formula & symmetry & theory & result \\
\hline
Al$_{2}$B$_{4}$N$_{5}$As & Cm & rVV10 & unit-cell volume (24 atoms) 310.5 Å³ \\
Li$_{5}$DyS$_{4}$ & R-3m & r²SCAN & cell volume V (hexagonal axes, 60 atoms) 1084 Å³ \\
HfZr$_{2}$TiSe$_{8}$ & R3m & PBEsol & unit-cell volume (hexagonal axes) 743.1 Å³; number of formula units Z 3 \\
Ag6Ga5 & Cm & r²SCAN & unit cell volume (Z = 2) 378.0 Å³ \\
CaIr4In2Sn4 & I-42m & r²SCAN & unit cell volume 473.0 Å³; number of formula units Z 2 \\
C$_{2}$N$_{2}$Te$_{3}$ & Pnma & rVV10 & unit cell volume 713.8 Å³; number of formula units Z 4 \\
Sc$_{4}$CoZn$_{3}$ & P4/mmm & revTPSS & cell volume 138.3 Å³; number of atoms in the cell 8 \\
CsTi$_{3}$Sb$_{4}$Te & P6/mmm & r2SCAN+rVV10 & unit cell volume 258.8 Å³; number of atoms in the cell 9 \\